DFT-r2SCAN gives Ba2Zn6Ga3 in P-62m, no. 189 a plasma frequency ωp of 3.50 eV, an rms Fermi velocity ⟨v_F²⟩^(1/2) of 4.73 ×10⁵ m/s, a ρλ of 20.4 ×10⁻¹⁶ Ω m², a lowest plasma frequency ωp of 2.45 eV, a ħω_p (max) of 4.98 eV and a ρλ along the most favorable axis of 10.2 ×10⁻¹⁶ Ω m². DFT-r2SCAN predicts that Ba2Pd2Cu15 in R-3m, no. 166 has a plasma frequency ωp of 3.82 eV, an rms Fermi velocity ⟨v_F²⟩^(1/2) of 5.17 ×10⁵ m/s, a ρλ of 18.8 ×10⁻¹⁶ Ω m², a lowest plasma frequency ωp of 3.56 eV, a ħω_p (max) of 4.29 eV and a ρλ along the most favorable axis of 15.4 ×10⁻¹⁶ Ω m². DFT-r2SCAN gives Ba5Sr6 in Immm, no. 71 a plasma frequency ωp of 1.43 eV, an rms Fermi velocity ⟨v_F²⟩^(1/2) of 2.53 ×10⁵ m/s, a ρλ of 65.5 ×10⁻¹⁶ Ω m², a lowest plasma frequency ωp of 1.10 eV, a ħω_p (max) of 1.58 eV and a ρλ along the most favorable axis of 54.9 ×10⁻¹⁶ Ω m². DFT-r2SCAN predicts that YPt4In in F-43m, no. 216 has a plasma frequency ωp of 3.62 eV, an rms Fermi velocity ⟨v_F²⟩^(1/2) of 3.93 ×10⁵ m/s and a ρλ of 15.4 ×10⁻¹⁶ Ω m². DFT-r2SCAN predicts that Rh2CrAl in Fm-3m, no. 225 has a plasma frequency ωp of 2.22 eV, an rms Fermi velocity ⟨v_F²⟩^(1/2) of 1.64 ×10⁵ m/s and a ρλ of 18.1 ×10⁻¹⁶ Ω m². DFT-r2SCAN predicts that Ni3PtN in Pm-3m, no. 221 has a plasma frequency ωp of 4.78 eV, an rms Fermi velocity ⟨v_F²⟩^(1/2) of 3.01 ×10⁵ m/s, a ρλ of 7.66 ×10⁻¹⁶ Ω m² and a charge-current spin polarization Pj of 26 %. DFT-r2SCAN predicts that VCuSi in Pnma, no. 62 has a plasma frequency ωp of 1.30 eV, an rms Fermi velocity ⟨v_F²⟩^(1/2) of 1.75 ×10⁵ m/s, a ρλ of 55.4 ×10⁻¹⁶ Ω m², a lowest plasma frequency ωp of 1.21 eV, a ħω_p (max) of 1.36 eV and a ρλ along the most favorable axis of 52.2 ×10⁻¹⁶ Ω m². DFT-r2SCAN gives Ta3Nb in P4/mmm a plasma frequency ωp of 8.38 eV, an rms Fermi velocity ⟨v_F²⟩^(1/2) of 6.10 ×10⁵ m/s, a ρλ of 4.56 ×10⁻¹⁶ Ω m², a lowest plasma frequency ωp of 8.26 eV, a ħω_p (max) of 8.61 eV and a ρλ along the most favorable axis of 4.23 ×10⁻¹⁶ Ω m².